Computed values

SrPb2CrCl8 (space group P2/m) | r2SCAN+U+rVV10 | electric field gradient Vzz at Cr: -8.24 ×10²¹ V/m² | Cr quadrupolar asymmetry parameter ηQ: 0.06 | Cr NQCC (absolute value): 29.9 MHz | maximum chromium nuclear quadrupole resonance (NQR) frequency: 14.9 MHz
RbYMgTe3 (rubidium yttrium magnesium telluride) (space group Cmcm) | r2SCAN+rVV10 | Bader volume averaged over Rb sites: 29.8 Å3 | Bader volume averaged over Y sites: 16.6 Å3 | Bader volume averaged over Mg sites: 7.0 Å3 | Bader volume averaged over Te sites: 52.8 Å3
Ni5AgZn6 intermetallic (space group Cmmm) | r2SCAN | average Bader charge of Ni: -0.23 e | average Bader charge of Ag: -0.31 e | average Bader charge of Zn: 0.24 e
RuBr3 (space group P63/mcm) | r2SCAN+rVV10 (remark: without LO-TO splitting) | ω_max(Γ): 243 cm^-1